DFT results

## chalcopyrite CdGeAs2, Ni_Ge center
r2SCAN+rVV10 with HSE06 band edges results
unpaired electrons (charge 0): 2
unpaired electrons (charge -1): 3

## CaMnB2O5 in P21/c
r2SCAN+U results
energy above hull: 0.0 meV/atom
density: 3.34 g/cm³

## Sr8P5I in I-4
r2SCAN+rVV10 results
electrons per atom (filled shells, P 3p): 5.0
band centre from the valence band top (filled shells, P 3p): -0.98 eV
electrons per atom (filled shells, I 5p): 5.6
band centre from the valence band top (filled shells, I 5p): -4.67 eV

## Pb2O3 in P21/c
r2SCAN results
vibrational free energy (50 K): 46 meV/atom
vibrational free energy (100 K): 42 meV/atom
vibrational free energy (200 K): 25 meV/atom
vibrational free energy (298 K): -1 meV/atom
vibrational free energy (600 K): -120 meV/atom
vibrational free energy (1000 K): -335 meV/atom

## Li6B4O9 in P2_1/c
r2SCAN shifted to the HSE06 gap results
onset of direct absorption at 1 per μm: 7.34 eV
calculated onset above band gap: 0.46 eV
onset of direct absorption at 10 per μm: 8.42 eV
direct absorption at 589 nm: 0.00 per μm
efficiency of an ideal solar cell 0.5 μm thick by direct absorption: 0.0 %

## YSc4Rh5 in P4/mmm
r2SCAN results
energy of formation: -1.02 eV per atom

## chalcopyrite CdGeP2 in I-42d, (001) surface, ending in half a plane of P over CdGe
r2SCAN results
calculated gap at face: 0.94 eV

## CuZr2Ge4 in Cmcm
r2SCAN + spin-orbit coupling results
remark: The undoped crystal's own electrons and holes change the coefficient by 10 μV/K or more up to 10²¹ per cm³ at 300 K, up to 10²¹ at 600 K and up to 10²¹ at 900 K, and the second set's often at heavier doping and lower temperature too. Those values hang on the overlap, and on giving electrons and holes the same relaxation time
undoped Seebeck coefficient (a, 300 K): 7 μV/K
undoped Seebeck coefficient (a, 600 K): 11 μV/K
undoped Seebeck coefficient (a, 900 K): 13 μV/K
undoped Seebeck coefficient (b, 300 K): 10 μV/K
undoped Seebeck coefficient (b, 900 K): 25 μV/K

## BeMg3S2Se2 in R3m
LDA results
calculated smallest direct gap: 2.492 eV

## Co6Rh3PtRu4 in Pm
PBEsol results
density of states within about 0.4 eV of the Fermi level: 1.235 states/eV per atom
spin polarisation near the Fermi level: -24.07 %
largest spin moment on one atom: 1.822 μB

## Co6RhRu in Pmm2, ε_biax = +2% in the (001) plane
PBEsol results
lattice constant a: 2.601 Å
lattice constant b: 8.149 Å
lattice constant c: 4.353 Å
density: 10.04 g/cm³
mean distance to the nearest neighbour: 2.473 Å
shortest distance from Rh to its first shell of neighbours: 2.531 Å

## GaSc2N3 in Cmcm, +3% biaxial strain in the (100) plane
HSE06 results
calculated smallest direct gap: 2.592 eV

## PdCrHf2 in P4/mmm
r2SCAN results
plasma frequency: 4.67 eV
rms Fermi velocity: 4.69 ×10⁵ m/s
resistivity times mean free path: 11.2 ×10⁻¹⁶ Ω m²
lowest plasma frequency: 4.59 eV
highest plasma frequency: 4.82 eV
resistivity times mean free path along best axis: 10.9 ×10⁻¹⁶ Ω m²

## PuTl2CsBr6 in P2_1/c
r2SCAN+U results
magnetisation: 0.14 T

## Rb5SiO4(OH) in C2/m, holes
HSE06 + spin-orbit coupling results
remark: The holes are so heavy that they may hop rather than move in bands, which the calculation assumes
highest power factor over relaxation time (300 K): 4.0 ×10¹⁰ W/(m K² s)
highest power factor over relaxation time (600 K): 3.5 ×10¹⁰ W/(m K² s)
highest power factor over relaxation time (900 K): 2.8 ×10¹⁰ W/(m K² s)

## WTa2Se2Te4 in P3m1, neutral V_Ta center (site 1 of 2), cell size N_atoms = 36
r2SCAN results
remark: doubtful: the cells may differ in a second way, such as a distortion that only some of them made, so their differences needn't come from the stated change
density of states within about 0.4 eV of the Fermi level: 0.396 states/eV per atom

## TlK2Rb3Cl6 in C2/m
r2SCAN+rVV10 results
electrons per atom (filled shells, Tl 6p): 0.8
electrons per atom (filled shells, Cl 3p): 5.7
band centre from the valence band top (filled shells, Cl 3p): -1.31 eV

## Al5P2As3 in C2
HSE06 results
remark: doubtful
mean electron mass: 0.31 electron masses

## MnFe4B2P in I4/mcm
r2SCAN results
width of the hyperbolic range of photon energy: 0.00 eV
chroma C*: 5
lightness L*: 77.5
redness a*: 0.00
yellowness b*: 5
least plasma energy over polarisations: 3.46 eV

## SrGeSeO6 in P312, evaluated at temperature T = 300 K
r2SCAN results
median free path (heat carriers): 33 nm
median speed (heat carriers): 3.5 km/s
median lifetime (heat carriers): 11 ps

## CuSrBaO4 in I4mm
r2SCAN results
shear modulus: 55.8 GPa
Young's modulus: 143 GPa
Poisson ratio: 0.28
density: 6.00 g/cm³
hydrostatic bulk modulus: 107 GPa
universal anisotropy index: 0.16

## RbCu2TaSe4 in Ama2
r2SCAN results
net moment: 0.00 μB per atom

## C2H6N4O4PRb in Fdd2
r2SCAN+rVV10 shifted to the HSE06 gap results
onset of direct absorption at 1 per μm: 7.03 eV
calculated onset above band gap: 0.00 eV
onset of direct absorption at 10 per μm: 7.04 eV
direct absorption at 589 nm: 0.00 per μm
efficiency of an ideal solar cell 0.5 μm thick by direct absorption: 0.0 %

## Mo9Se11 in P6_3/m
HSE06 results
calculated band gap: 0.00 eV